First-principles data

Calculations on Pd$_{3}$AuBi$_{8}$ [No. 148] with r²SCAN+rVV10 yield a permittivity at 633 nm (ε1) of -11 and a permittivity at 633 nm (ε2) of 29.
Calculations on Sr$_{2}$InGaN [No. 11] with r²SCAN+rVV10 yield a permittivity at 633 nm (ε1) of 6.2 and a permittivity at 633 nm (ε2) of 7.8.
Calculations on Ca4Cu2Al3 [C2/m] with r2SCAN meta-GGA yield a permittivity at 633 nm (ε1) of -9.3 and a permittivity at 633 nm (ε2) of 13.
Calculations on NiPd$_{2}$Se$_{4}$ [No. 12] with r2SCAN meta-GGA yield a permittivity at 633 nm (ε1) of -12 and a permittivity at 633 nm (ε2) of 15.
Calculations on Li$_{2}$BaIn$_{2}$Sn$_{2}$ [No. 166] with r2SCAN meta-GGA yield a permittivity at 633 nm (ε1) of 8.8 and a permittivity at 633 nm (ε2) of 27.
Calculations on Nb$_{4}$WMn$_{5}$ [No. 123] with r2SCAN meta-GGA yield a permittivity at 633 nm (ε1) of 11 and a permittivity at 633 nm (ε2) of 50.
Calculations on Mg$_{3}$Ir$_{3}$Si$_{8}$ [No. 216] with r2SCAN meta-GGA yield a permittivity at 633 nm (ε1) of 5.1 and a permittivity at 633 nm (ε2) of 20.
With r2SCAN meta-GGA, we obtain for TiV$_{8}$Mo$_{3}$ [No. 156] a permittivity at 633 nm (ε1) of 2.1 and a permittivity at 633 nm (ε2) of 36.